r2SCAN+rVV10 run on amorphous Mg-doped SiO2 (14 cation % Mg) (remark: a learned potential made the glass) finished: mass per unit volume = 2.323 g cm⁻³, E-modulus = 68.215 GPa, average cation coordination = 4.062, average nearest-neighbor bond length = 1.681 Å, energy of formation = -2.947 eV per atom